SrBi2Ta2O9 (I4/mmm) / MPB, on r²SCAN with the gap of HSE06 / shortest anomalous-dispersion wavelength λ_min of a waveguide 601 nm